[r²SCAN] L12 FePt3 [Pm-3m, no. 221]: magnetisation μ0M in r2SCAN = 0.00 T
[r²SCAN] Mn2WF7 [P-1]: magnetisation μ0M in r2SCAN = 0.00 T
[r²SCAN] WCo [P4/mmm, no. 123]: magnetisation μ0M in r2SCAN = 0.00 T
[r²SCAN] MnOsIrGa [F-43m]: magnetisation μ0M in r2SCAN = 0.00 T
[r²SCAN] Mn(NH3)2I2 [Pbam, no. 55]: magnetisation μ0M in r2SCAN = 0.00 T
[r²SCAN] FeMoF6 [R-3]: magnetisation μ0M in r2SCAN = 0.22 T